First-principles data

Calculations on In2Al4N3As3 (P3m1) with PBEsol yield a lowest optical phonon frequency at Γ (imaginary shown as negative) of 34.72 1/cm.

Calculations on Cs$_4$CdAs$_2$ (No. 166) with HSE06 yield an incompressibility of 12 GPa.

With r2SCAN, we obtain for CaPt2Al (P63/mmc) a main component V$_{zz}$ of the EFG tensor at Ca of -2.40 ×10²¹ V/m², an EFG asymmetry (Ca) of 0.00, an absolute value of the nuclear quadrupole coupling constant of calcium of 2.37 MHz, a highest pure quadrupole resonance frequency of calcium of 0.508 MHz, a main component V$_{zz}$ of the EFG tensor at Al of 3.40 ×10²¹ V/m² and an EFG asymmetry (Al) of 0.00.

With r2SCAN+rVV10, we obtain for SrGaAlSe4 (P4/nbm) an rms displacement of Sr along c at 298 K of 0.138 Å, an rms displacement of Sr perpendicular to c at 298 K of 0.109 Å, an rms displacement of Ga along c at 298 K of 0.081 Å, an rms displacement of Ga perpendicular to c at 298 K of 0.113 Å, an rms displacement of Al along c at 298 K of 0.088 Å and an rms displacement of Al perpendicular to c at 298 K of 0.106 Å.